With r2SCAN+U, we obtain for Ca8Cr7AsF40 (space group P-1) a volume of the unit cell (56 atoms) of 803.0 Å³ and a volume per atom of 14.34 Å³. With EAM (force field), we obtain for Fe3CoPtNi (space group P4mm) (remark: doubtful: it relaxed to a cell whose proportions differ from the given one's by over 8%) a unit-cell volume of 69.42 Å³ and a number of formula units Z of 1. With optPBE-vdW, we obtain for Au2HPS4 (space group P1, no. 1) a volume of the conventional unit cell (8 atoms) of 188.4 Å³. Calculations on Hf4AlAsN2 (space group P-6m2) with SCAN yield a cell volume V (Z = 1) of 121.3 Å³ and a volume per atom of 15.16 Å³. Calculations on chalcopyrite NaPN2 (space group I-42d, no. 122) with DFT-PBEsol yield a volume of the conventional unit cell of 173.0 Å³, a number of formula units Z of 4 and a volume per atom of 10.81 Å³. Calculations on NaCsH2 (space group R3m, no. 160) with mBEEF yield a cell volume (hexagonal axes) of 278.5 Å³, a number of atoms in the cell of 12 and a volume per atom of 23.21 Å³. With MACE-MPA-0 (machine-learned potential), we obtain for B2AsSb (space group P-4m2) a cell volume (4 atoms) of 64.03 Å³. With PET-OMat-S (machine-learned potential), we obtain for Ni2Cu2ScLa (space group P-3m1, no. 164) a unit cell volume (Z = 1) of 105.0 Å³. Calculations on Sn4AuPdSb4 (space group C222, no. 21) with MACE-MPA-0 (machine-learned potential) yield a cell volume V of 523.9 Å³ and a number of atoms in the cell of 20. Calculations on Sn6SiC (space group P3m1, no. 156) with GFN1-xTB (tight binding) yield a volume of the unit cell (8 atoms) of 211.1 Å³. Calculations on TiCo8 (space group I4/mmm) with DFT-PBEsol yield a unit cell volume of 193.3 Å³, a number of atoms in the cell of 18 and a volume per atom of 10.74 Å³. With DFT-PBEsol, we obtain for In3AlN4 (space group R-3m) a unit-cell volume (hexagonal axes) of 274.8 Å³, a number of atoms in the cell of 24 and a volume per atom of 11.45 Å³. With PET-OMat-S (machine-learned potential), we obtain for TaCu2 (space group Fmmm) a volume of the conventional unit cell of 168.2 Å³, a number of atoms in the cell of 12 and a volume per atom of 14.01 Å³. Calculations on BaPbTi2O6 (space group Imm2) with PET-MAD-S 1.6 (machine-learned potential) yield a volume of the unit cell (Z = 2) of 256.1 Å³. Calculations on purple gold (Al2Au) with MACE-MPA-0 (machine-learned potential) yield a conventional cell volume of 222.6 Å³, a number of atoms in the cell of 12 and a volume per atom of 18.55 Å³. Calculations on AlLaCaO4 (space group Cmcm, no. 63) with DFT-r2SCAN yield a cell volume (Z = 4) of 338.0 Å³.